Computed values

DFT (r2SCAN) run on Ca2Ir3ZnGe4 in P-4m2 finished: calculated bandgap energy = 0.00 eV
hybrid DFT (HSE06) run on BaAuSbSe3 in P21/m finished: calculated bandgap energy = 0.96 eV
hybrid DFT (HSE06) run on K3Yb(SO4)3 in Cc finished: calculated bandgap energy = 4.37 eV
r²SCAN+rVV10 run on ordered Ba0.5Ca0.5Te in I4_1/amd finished: calculated bandgap energy = 1.92 eV
HSEsol+SOC run on Hf2TaW2N5 in P3m1, on the lattice of Ti2TaW2N5 finished: calculated bandgap energy = 0.00 eV
hybrid DFT (HSE06) run on Ag3MgCl8 in C2/m finished: calculated bandgap energy = 0.71 eV
hybrid DFT (HSE06) run on ErBiW2O9 in Pnma, on the r2SCAN structure (remark: 4f levels left out) finished: calculated bandgap energy = 4.18 eV
HISS run on BaSr2Cd in I4/mmm, on the lattice of BaSr2Zn finished: calculated bandgap energy = 0.00 eV
DFT (LDA) run on UAgSn in P63/mmc finished: calculated bandgap energy = 0.00 eV
r²SCAN0 run on rhombohedral LaAlO3 in R-3c finished: calculated bandgap energy = 6.42 eV; vs measured: band gap 5.6 eV (perovskite)
HSE06+D3(BJ) run on C6H11NSe5 in P1 finished: calculated bandgap energy = 2.37 eV
r²SCAN+SOC run on RhPdZnIn in Cmm2 finished: calculated bandgap energy = 0.00 eV